SrZnF6 in P-1, triclinic
functional: r²SCAN
electric field gradient Vzz at Sr: -5.83 ×10²¹ V/m²
asymmetry parameter η of the Sr EFG tensor: 0.70
modulus of the strontium nuclear quadrupole coupling e²Qq/h: 43.0 MHz
highest Sr NQR frequency: 6.87 MHz
electric field gradient Vzz at Zn: -5.62 ×10²¹ V/m²
asymmetry parameter η of the Zn EFG tensor: 0.44

K3CuPd2F9 in C2/m, monoclinic
functional: r²SCAN+U
electric field gradient Vzz at Cu: 26.9 ×10²¹ V/m²
asymmetry parameter η of the Cu EFG tensor: 0.01
modulus of the copper nuclear quadrupole coupling e²Qq/h: 143 MHz
highest Cu NQR frequency: 71.5 MHz

β-sodium vanadium trioxide in Pnma, orthorhombic
functional: r²SCAN
electric field gradient Vzz at Na: 0.59 ×10²¹ V/m²
asymmetry parameter η of the Na EFG tensor: 0.72
modulus of the sodium nuclear quadrupole coupling e²Qq/h: 1.49 MHz
highest Na NQR frequency: 0.806 MHz
electric field gradient Vzz at V: -3.70 ×10²¹ V/m²
asymmetry parameter η of the V EFG tensor: 0.51

GaNbO4 (gallium orthoniobate) in I41md, tetragonal
functional: r²SCAN
electric field gradient Vzz at Ga: -1.65 ×10²¹ V/m²
asymmetry parameter η of the Ga EFG tensor: 0.75
modulus of the gallium nuclear quadrupole coupling e²Qq/h: 6.81 MHz
highest Ga NQR frequency: 3.71 MHz
electric field gradient Vzz at Nb: 4.24 ×10²¹ V/m²
asymmetry parameter η of the Nb EFG tensor: 0.83

VIr5Al4 in P4/mmm, tetragonal
functional: r²SCAN
electric field gradient Vzz at V: 0.99 ×10²¹ V/m²
asymmetry parameter η of the V EFG tensor: 0.09
modulus of the vanadium nuclear quadrupole coupling e²Qq/h: 1.25 MHz
highest V NQR frequency: 0.267 MHz

Mg3Cu2AgIn3 in P-62m, hexagonal
functional: r²SCAN
electric field gradient Vzz at Mg: -0.59 ×10²¹ V/m²
asymmetry parameter η of the Mg EFG tensor: 0.72
modulus of the magnesium nuclear quadrupole coupling e²Qq/h: 2.84 MHz
highest Mg NQR frequency: 0.787 MHz
electric field gradient Vzz at Cu: 0.21 ×10²¹ V/m²
asymmetry parameter η of the Cu EFG tensor: 0.00

KTlCl4 in I41/a, tetragonal
functional: r²SCAN+rVV10
electric field gradient Vzz at K: 0.084 ×10²¹ V/m²
asymmetry parameter η of the K EFG tensor: 0.00
modulus of the potassium nuclear quadrupole coupling e²Qq/h: 0.123 MHz
highest K NQR frequency: 0.061 MHz
electric field gradient Vzz at Tl: 7.06 ×10²¹ V/m²
asymmetry parameter η of the Tl EFG tensor: 0.00

WPdPt in Imm2, orthorhombic
functional: r²SCAN
electric field gradient Vzz at Pd: -3.24 ×10²¹ V/m²
asymmetry parameter η of the Pd EFG tensor: 0.25
modulus of the palladium nuclear quadrupole coupling e²Qq/h: 51.8 MHz
highest Pd NQR frequency: 15.3 MHz

La2ThSe5 in Pnma, orthorhombic
functional: r²SCAN+rVV10
electric field gradient Vzz at La: 6.77 ×10²¹ V/m²
asymmetry parameter η of the La EFG tensor: 0.54
modulus of the lanthanum nuclear quadrupole coupling e²Qq/h: 33.7 MHz
highest La NQR frequency: 7.01 MHz
electric field gradient Vzz at Th: 14.6 ×10²¹ V/m²
asymmetry parameter η of the Th EFG tensor: 0.38

CsAgMnCl4 in P21/m, monoclinic
functional: r²SCAN+U+rVV10
electric field gradient Vzz at Mn: 2.81 ×10²¹ V/m²
asymmetry parameter η of the Mn EFG tensor: 0.60
modulus of the manganese nuclear quadrupole coupling e²Qq/h: 22.4 MHz
highest Mn NQR frequency: 6.34 MHz

ZrSeSI2 in P-1, triclinic
functional: r²SCAN+rVV10
electric field gradient Vzz at S: 19.2 ×10²¹ V/m²
asymmetry parameter η of the S EFG tensor: 0.01
modulus of the sulfur nuclear quadrupole coupling e²Qq/h: 32.3 MHz
highest S NQR frequency: 16.1 MHz

PdCrO4 in I41md, tetragonal
functional: r²SCAN
electric field gradient Vzz at Cr: -5.95 ×10²¹ V/m²
asymmetry parameter η of the Cr EFG tensor: 0.16
modulus of the chromium nuclear quadrupole coupling e²Qq/h: 21.6 MHz
highest Cr NQR frequency: 10.8 MHz

C2H6P2S6 in P21/c, monoclinic
functional: r²SCAN+rVV10
electric field gradient Vzz at C: 3.10 ×10²¹ V/m²
asymmetry parameter η of the C EFG tensor: 0.03
electric field gradient Vzz at P: -4.12 ×10²¹ V/m²
asymmetry parameter η of the P EFG tensor: 0.28

Y3Pt8Cu in R3m, rhombohedral
functional: r²SCAN
electric field gradient Vzz at Cu: -1.51 ×10²¹ V/m²
asymmetry parameter η of the Cu EFG tensor: 0.00
modulus of the copper nuclear quadrupole coupling e²Qq/h: 8.01 MHz
highest Cu NQR frequency: 4.01 MHz

ZrTi2AuC in P4/mmm
functional: r²SCAN
electric field gradient Vzz at Zr: -18.1 ×10²¹ V/m²
asymmetry parameter η of the Zr EFG tensor: 0.00
modulus of the zirconium nuclear quadrupole coupling e²Qq/h: 76.9 MHz
highest Zr NQR frequency: 23.1 MHz
electric field gradient Vzz at Ti: -12.8 ×10²¹ V/m²
asymmetry parameter η of the Ti EFG tensor: 0.03

YAu4ZnAl2 in R-3m, rhombohedral
functional: r²SCAN
electric field gradient Vzz at Y: 0.74 ×10²¹ V/m²
asymmetry parameter η of the Y EFG tensor: 0.00
electric field gradient Vzz at Zn: 1.95 ×10²¹ V/m²
asymmetry parameter η of the Zn EFG tensor: 0.00
modulus of the zinc nuclear quadrupole coupling e²Qq/h: 5.74 MHz
highest Zn NQR frequency: 1.72 MHz

YNi5Ge2 in Immm, orthorhombic
functional: r²SCAN
electric field gradient Vzz at Y: -4.60 ×10²¹ V/m²
asymmetry parameter η of the Y EFG tensor: 0.73
electric field gradient Vzz at Ge: 5.57 ×10²¹ V/m²
asymmetry parameter η of the Ge EFG tensor: 0.27
modulus of the germanium nuclear quadrupole coupling e²Qq/h: 26.4 MHz
highest Ge NQR frequency: 4.38 MHz

Sr2AgAu3As4 in P-4m2
functional: r²SCAN
electric field gradient Vzz at Sr: 1.15 ×10²¹ V/m²
asymmetry parameter η of the Sr EFG tensor: 0.07
modulus of the strontium nuclear quadrupole coupling e²Qq/h: 8.47 MHz
highest Sr NQR frequency: 1.41 MHz
electric field gradient Vzz at Ag: -0.80 ×10²¹ V/m²
asymmetry parameter η of the Ag EFG tensor: 0.00

YbSnTeO6 in P312, trigonal
functional: r²SCAN
electric field gradient Vzz at Sn: 6.39 ×10²¹ V/m²
asymmetry parameter η of the Sn EFG tensor: 0.00
electric field gradient Vzz at Te: 3.33 ×10²¹ V/m²
asymmetry parameter η of the Te EFG tensor: 0.00
electric field gradient Vzz at O: 9.82 ×10²¹ V/m²
asymmetry parameter η of the O EFG tensor: 0.92

LiAg(BF4)2 in P-3m1, trigonal
functional: r²SCAN
electric field gradient Vzz at B: -0.21 ×10²¹ V/m²
asymmetry parameter η of the B EFG tensor: 0.00
modulus of the boron nuclear quadrupole coupling e²Qq/h: 0.203 MHz
highest B NQR frequency: 0.102 MHz

Ag5Au6Zn in Cmmm, orthorhombic
functional: r²SCAN
electric field gradient Vzz at Zn: -1.13 ×10²¹ V/m²
asymmetry parameter η of the Zn EFG tensor: 0.33
modulus of the zinc nuclear quadrupole coupling e²Qq/h: 3.35 MHz
highest Zn NQR frequency: 0.984 MHz

BiRhTe in P213, cubic
functional: r²SCAN
electric field gradient Vzz at Te: 4.40 ×10²¹ V/m²
asymmetry parameter η of the Te EFG tensor: 0.00

PbInGaF6 in P312, trigonal
functional: r²SCAN
electric field gradient Vzz at Ga: 0.88 ×10²¹ V/m²
asymmetry parameter η of the Ga EFG tensor: 0.00
modulus of the gallium nuclear quadrupole coupling e²Qq/h: 3.64 MHz
highest Ga NQR frequency: 1.82 MHz
electric field gradient Vzz at F: 8.12 ×10²¹ V/m²
asymmetry parameter η of the F EFG tensor: 0.51

NiTiF6 in Fm-3m, cubic
functional: r²SCAN+U
electric field gradient Vzz at Ni: 0.00 ×10²¹ V/m²
electric field gradient Vzz at Ti: -0.009 ×10²¹ V/m²
asymmetry parameter η of the Ti EFG tensor: 0.00
modulus of the titanium nuclear quadrupole coupling e²Qq/h: 0.052 MHz
highest Ti NQR frequency: 0.011 MHz
electric field gradient Vzz at F: 10.5 ×10²¹ V/m²

BaPd5Si3 in Cmcm, orthorhombic
functional: r²SCAN
electric field gradient Vzz at Ba: 5.93 ×10²¹ V/m²
asymmetry parameter η of the Ba EFG tensor: 0.46
modulus of the barium nuclear quadrupole coupling e²Qq/h: 33.9 MHz
highest Ba NQR frequency: 17.5 MHz

Nb3SBr3Cl4 in P3m1, trigonal
functional: r²SCAN+rVV10
electric field gradient Vzz at Nb: -10.3 ×10²¹ V/m²
asymmetry parameter η of the Nb EFG tensor: 0.01
modulus of the niobium nuclear quadrupole coupling e²Qq/h: 79.6 MHz
highest Nb NQR frequency: 13.3 MHz
electric field gradient Vzz at S: -1.79 ×10²¹ V/m²
asymmetry parameter η of the S EFG tensor: 0.00

Co2PdPtGe2 in P4mm, tetragonal
functional: r²SCAN
electric field gradient Vzz at Co: -3.40 ×10²¹ V/m²
asymmetry parameter η of the Co EFG tensor: 0.62
modulus of the cobalt nuclear quadrupole coupling e²Qq/h: 34.5 MHz
highest Co NQR frequency: 7.10 MHz
electric field gradient Vzz at Pd: -4.63 ×10²¹ V/m²

ZrTiCuAu in P4mm
functional: r²SCAN
electric field gradient Vzz at Zr: 2.98 ×10²¹ V/m²
asymmetry parameter η of the Zr EFG tensor: 0.00
modulus of the zirconium nuclear quadrupole coupling e²Qq/h: 12.7 MHz
highest Zr NQR frequency: 3.80 MHz
electric field gradient Vzz at Ti: 2.11 ×10²¹ V/m²
asymmetry parameter η of the Ti EFG tensor: 0.00

Ni5(SeO3)4Br2 in P-1, triclinic
functional: r²SCAN+U
electric field gradient Vzz at Br: -17.2 ×10²¹ V/m²
asymmetry parameter η of the Br EFG tensor: 0.20
modulus of the bromine nuclear quadrupole coupling e²Qq/h: 128 MHz
highest Br NQR frequency: 64.6 MHz

C2H8N5O3P in P21/c
functional: r²SCAN+rVV10
electric field gradient Vzz at P: 3.86 ×10²¹ V/m²
asymmetry parameter η of the P EFG tensor: 0.26

Sc8CuGa2 in C2/m, monoclinic
functional: r²SCAN
electric field gradient Vzz at Cu: -1.50 ×10²¹ V/m²
asymmetry parameter η of the Cu EFG tensor: 0.45
modulus of the copper nuclear quadrupole coupling e²Qq/h: 8.01 MHz
highest Cu NQR frequency: 4.13 MHz
electric field gradient Vzz at Ga: 3.54 ×10²¹ V/m²
asymmetry parameter η of the Ga EFG tensor: 0.84

Bi4O5F2 in P-1
functional: r²SCAN
electric field gradient Vzz at F: -4.69 ×10²¹ V/m²
asymmetry parameter η of the F EFG tensor: 0.97